Simulation summary

Sr3Ta6Si4O26 (space group P-62m)
functional: r2SCAN
298 K rms displacement ⟨u_c²⟩^(1/2) of strontium atoms: 0.110 angstrom
Sr RMS displacement ⊥ c at 298 K: 0.132 angstrom
298 K rms displacement ⟨u_c²⟩^(1/2) of tantalum atoms: 0.065 angstrom
Ta RMS displacement ⊥ c at 298 K: 0.065 angstrom
298 K rms displacement ⟨u_c²⟩^(1/2) of silicon atoms: 0.063 angstrom
Si RMS displacement ⊥ c at 298 K: 0.065 angstrom

langasite-type La3Ga5SnO14, interstitial hydrogen
functional: HSE06
remark: By its imaginary polar vibration the perfect crystal would distort at 0 K, and these numbers are for the undistorted form
ε(−/+) − Ev: 4.00 eV
Ec − ε(−/+): 1.18 eV

Ba2AlRuO6 (space group Fm-3m)
functional: r2SCAN + spin-orbit coupling
magnetocrystalline anisotropy energy per unit volume: 0.26 MJ/m³
magnetocrystalline energy: 0.20 meV per magnetic atom

orthorhombic molybdenum trioxide, at 300 K
functional: r2SCAN+rVV10
κL,a: 2.3 W m-1 K-1
κL,b: 12 W m-1 K-1
lattice thermal conductivity along [001]: 9.8 W m-1 K-1

cesium lanthanum sulfate (CsLa(SO4)2) (space group P2_1/c)
functional: r2SCAN
stiffness coefficient c44: 29.4 GPa
stiffness coefficient c55: 17.3 GPa
stiffness coefficient c66: 13.9 GPa
stiffness coefficient c15: -7.9 GPa
stiffness coefficient c25: -0.7 GPa
stiffness coefficient c35: -9.2 GPa

calcium nitride hydride (Ca2NH) (space group Fd-3m), neutral hydrogen self-interstitial, 32-atom cell
functional: LDA
M_tot per cell: 0.994 μ_B
maximum site-projected spin moment: 0.103 μ_B

crystalline Ta3Os on alumina, interfacial oxygen 7 nm⁻²
functional: r2SCAN
remark: a learned potential made the glass
work function of the metal surface exposed by separating the interface: 4.974 eV
rigid work of separation: 2.030 J m⁻²

Li8GeO6 (space group P6_3cm), at 300 K
functional: r2SCAN
lattice thermal conductivity: 7.5 W m-1 K-1
phonon thermal conductivity of the isotopically pure crystal: 7.7 W m-1 K-1
lattice thermal conductivity of a polycrystal with 100 nm grains: 5.1 W m-1 K-1
lattice heat diffusivity: 2.4 mm²/s
isochoric heat capacity Cv: 3.16 MJ/(m³ K)
heat-capacity-weighted mean anharmonic linewidth relative to frequency (%): 2.4

amorphous Ge31Sb31Se38
functional: r2SCAN+rVV10
remark: a learned potential made the glass
mass per unit volume: 5.194 g/cc
Young's modulus: 28.551 GPa
mean coordination number (MCN): 2.973
average distance between bonded atoms: 2.594 angstrom
ΔE_form: -0.050 eV/atom

germanium disulfide (GeS2) (space group I-42d), +1.2% uniaxial strain along [110]
functional: vdW-DF-cx
theoretical minimum direct energy gap: 2.733 eV

cobalt carbodiimide (CoCN2) (space group P6_3/mmc)
functional: r2SCAN
net spin moment: 0.00 μB/atom

chalcopyrite lithium thioindate
functional: r2SCAN
crystal density: 3.380 g/cc
average nearest-neighbor distance ⟨dNN⟩: 2.448 angstrom
length of lattice vector a: 5.704 angstrom
lattice parameter c: 11.23 angstrom
avg. NN distance at the Li site (4 neighbors): 2.440 angstrom
observed: LiInS2 (Pna21): density 3.44 g/cm³ (single crystal, annealed, rose-coloured)

Ru2CoCu4Al (space group R3m), substitutional manganese impurity at the ruthenium site (next to 3 Al, 1 Co, 7 Cu and 3 Ru), 1 in 8
functional: MACE-MPA-0 (machine-learned potential)
substitutional energy: -0.19 eV

Zr7NbPd2 (space group Amm2)
functional: r2SCAN
E_form: -0.24 eV/atom

platinum disulfide (PtS2) (space group R-3m), sulfur vacancy
functional: DD-RSH-CAM
ε(0/+) − Ev: 0.34 eV
Ec − ε(0/+): 1.38 eV
ε(−/0) − Ev: 1.10 eV
Ec − ε(−/0): 0.62 eV
ε(2−/−) − Ev: 1.60 eV
Ec − ε(2−/−): 0.12 eV

MgHgS2 (space group I4_1/amd)
functional: BEEF-vdW
density of electronic states g(E) within roughly 0.2 eV on either side of the Fermi level: 0.161 states/eV per atom

ErSc2In3Se6 (space group C2/m)
functional: HSE06
remark: 4f levels left out
theoretical E_gap: 0.68 eV

Ba2MgAu3Sn4 (space group P-4m2)
functional: r2SCAN
optical reflectivity R at 450 nm: 48 %
optical reflectivity R at 550 nm: 47 %
optical reflectivity R at 633 nm: 49 %
optical reflectivity R at 650 nm: 49 %

MgHg2Se2S (space group Cmc21)
functional: HSE06 + spin-orbit coupling
undoped electrical conductivity over relaxation time along the a axis at 900 K: 0.0030 ×10¹⁸ per Ω m s
ratio of b-axis electrical conductivity to relaxation time at 900 K without doping: 0.0029 ×10¹⁸ per Ω m s
undoped conductivity σ along lattice vector c divided by scattering time τ at 900 K: 0.0029 ×10¹⁸ per Ω m s

γ2-Mn5Al8 (space group R3m)
functional: r2SCAN
298 K rms displacement ⟨u_c²⟩^(1/2) of manganese atoms: 0.071 angstrom
Mn RMS displacement ⊥ c at 298 K: 0.078 angstrom
298 K rms displacement ⟨u_c²⟩^(1/2) of aluminum atoms: 0.089 angstrom
Al RMS displacement ⊥ c at 298 K: 0.088 angstrom

ErMnGe (space group Pnma)
functional: r2SCAN
C_abs/V of a small sphere in water (400–700 nm): 15 μm²/μm³
C_abs/V of a small sphere in water (700–1350 nm): 5.3 μm²/μm³

amorphous Si47Y25Al18Ti10 oxynitride with 36% N
functional: a learned potential
density (d): 3.573 g/cc
atomic density: 79.301 atoms/nm³
average cation coordination number: 4.793

CsBaSiO3(OH) (space group P21)
functional: r2SCAN
hole effective mass along b: 6.8 m_e
hole mass 7° off the bc-plane normal: 17 m_e
effective mass of holes at 7° to the c-axis: 38 m_e

amorphous B2O3–P2O5–SiO2 (43.8 mol% B2O3, 21.5 mol% P2O5, 34.7 mol% SiO2)
functional: r2SCAN+rVV10
remark: a learned potential made the glass; this method failed its lab check; its conductivities tend to be low
Allen–Feldman κ at 100 K: 0.352 W m-1 K-1
Allen–Feldman κ at 150 K: 0.483 W m-1 K-1
Allen–Feldman κ at 200 K: 0.584 W m-1 K-1
Allen–Feldman κ at 250 K: 0.662 W m-1 K-1
Allen–Feldman κ at 400 K: 0.816 W m-1 K-1
Allen–Feldman κ at 500 K: 0.880 W m-1 K-1